At the r2SCAN+rVV10 level, ClO$_2$F (space group Cc) shows a density of 2.34 g/cm³, an energy above competing phases of 0 meV/atom and a cohesive energy of 2.29 eV/atom. According to r²SCAN, GaAsO$_3$ (space group P6$_3$mc) has a density of 4.87 g/cm³, an energy above competing phases of 122 meV/atom and a cohesive energy of 4.40 eV/atom. At the PBEsol level, CuPdH (space group P4/mmm) shows a density of 9.89 g/cm³ and a states at Fermi level of 0.22 per eV per atom. According to r²SCAN, MgNa$_3$ (space group Pm$\bar{3}$m) has a density of 1.19 g/cm³, an energy above competing phases of 99 meV/atom, a cohesive energy of 1.14 eV/atom and a states at Fermi level of 0.45 per eV per atom. At the r²SCAN level, IrMnGe (space group P6$_3$/mmc) shows a density of 12.07 g/cm³, a cohesive energy of 5.10 eV/atom and a states at Fermi level of 0.421 per eV per atom. At the r2SCAN+rVV10 level, elpasolite LaNaCs$_2$Cl$_6$ (space group Fm$\bar{3}$m) shows a density of 3.30 g/cm³, an energy above competing phases of 17 meV/atom and a cohesive energy of 3.99 eV/atom. Experiment gives LaNaCs2Cl6 (elpasolite, Fm-3m) a density of 3.26 g/cm³ (single crystal, Ce-doped). At the PBE level, SnNa$_4$O$_3$ (space group Cc) shows a density of 3.05 g/cm³, an energy above competing phases of 50 meV/atom and a cohesive energy of 3.45 eV/atom. At the r²SCAN level, cubic perovskite MgKH$_3$ shows a density of 1.73 g/cm³, an energy above competing phases of -34 meV/atom and a cohesive energy of 2.27 eV/atom. At the r2SCAN+rVV10 level, CrGeTe$_3$ (space group R$\bar{3}$) shows a density of 5.95 g/cm³, an energy above competing phases of -54 meV/atom and a cohesive energy of 3.37 eV/atom. Measurements on CrGeTe3 (R-3) find a density of 6.091 g/cm³ (trigonal, 293 K, calculated from X-ray cell). According to r²SCAN, VS (space group Cmcm) has a density of 4.38 g/cm³ and a cohesive energy of 5.13 eV/atom. Measurements on VS (hexagonal, P63/mmc) find a density of 4.89 g/cm³ (theoretical density). According to r²SCAN, Sn$_2$HfO$_6$ (space group P$\bar{3}$1m) has a density of 7.81 g/cm³ and a cohesive energy of 5.74 eV/atom. At the r²SCAN level, Zn$_8$Ni$_9$La$_2$ (space group R$\bar{3}$m) shows a density of 8.25 g/cm³, a cohesive energy of 3.48 eV/atom and a states at Fermi level of 0.58 per eV per atom. At the r²SCAN level, ThGe$_2$O$_6$ (space group C2/m) shows a density of 7.04 g/cm³ and a cohesive energy of 5.94 eV/atom. At the r2SCAN+rVV10 level, K4BiBr (space group I41/amd) shows a density of 2.73 g/cm³, an energy above competing phases of 76 meV/atom and a cohesive energy of 2.21 eV/atom. According to r²SCAN, LiSbS$_2$ (space group Pna2$_1$) has a density of 3.65 g/cm³, an energy above competing phases of 34 meV/atom and a cohesive energy of 3.26 eV/atom. According to r²SCAN, MoO$_3$ (space group P31c) has a density of 3.94 g/cm³, an energy above competing phases of 11 meV/atom and a cohesive energy of 5.60 eV/atom. In experiments on MoO3 (Pnma), the density is 4.7 g/cm³ (given as relative density). In experiments on MoO3 (orthorhombic, Pnma), the cohesive energy is 2136 kJ/mol, or 5.535 eV per atom (atomization energy at 0 K). At the r2SCAN+rVV10 level, LiMn2VO6 (space group R3) shows a density of 4.73 g/cm³, an energy above competing phases of 34 meV/atom and a cohesive energy of 5.38 eV/atom. At the r²SCAN level, NaOH (space group Pnma) shows a density of 2.27 g/cm³ and a cohesive energy of 3.50 eV/atom. Measurements on NaOH (Cmcm) find a density of 2.03 g/cm³ and a cohesive energy of 999.75 kJ/mol (298 K). According to r²SCAN, AuLu$_4$Na$_3$O$_8$ (space group R$\bar{3}$m) has a density of 8.31 g/cm³, an energy above competing phases of 25 meV/atom and a cohesive energy of 5.81 eV/atom. At the r2SCAN+rVV10 level, AuThTe5 (space group Cmcm) shows a density of 7.24 g/cm³, an energy above competing phases of 93 meV/atom, a cohesive energy of 3.83 eV/atom and a states at Fermi level of 0.29 per eV per atom. According to r²SCAN, MnLaSiF (space group P4/nbm) has a density of 5.48 g/cm³, an energy above competing phases of 12 meV/atom, a cohesive energy of 5.08 eV/atom and a states at Fermi level of 0.41 per eV per atom. According to r2SCAN+rVV10, ordered Cs$_{0.5}$Li$_{0.5}$Cl (space group P4/nmm) has a density of 3.16 g/cm³, an energy above competing phases of 3 meV/atom and a cohesive energy of 3.49 eV/atom. At the PBE level, V$_4$La$_5$N$_{10}$ (space group I4/mmm) shows a density of 6.54 g/cm³, an energy above competing phases of 47 meV/atom, a cohesive energy of 6.25 eV/atom and a states at Fermi level of 0.17 per eV per atom. According to r²SCAN, PtY$_2$ (space group Pnma) has a density of 8.20 g/cm³, an energy above competing phases of -31 meV/atom, a cohesive energy of 5.64 eV/atom and a states at Fermi level of 0.93 per eV per atom.